First-principles data

InV<sub>3</sub>O<sub>8</sub> in C2, No. 5, transition: Néel; HSE06 fit to orders; molecular-field Néel point (HSE06 fit to ordered spin states) 52 K; Curie–Weiss temperature Θ<sub>CW</sub> from a spin-model fit to HSE06 energies of magnetic orders -33 K; spin-wave bandwidth (HSE06, total-energy mapping) 10 meV; magnon speed from a fit to HSE06 energies of magnetic configurations 2.8 km/s